Simulation summary

Compound & Space group & Functional & ΔHf [eV per atom] \\
\hline
monoclinic TiSi₂O₆ & C2/m, monoclinic & r2SCAN & -3.10 \\